First-principles data

| Formula | Symmetry | Theory | Result |
|---|---|---|---|
| Zn5S4Te | I-4m2 | Stillinger-Weber (force field) | cell volume 433.6 Å³; number of formula units Z 2 |
| CsTlPb2Cl6 | R3 | r2SCAN | cell volume (hexagonal axes, Z = 3) 1050 Å³; volume per atom 34.99 Å³ |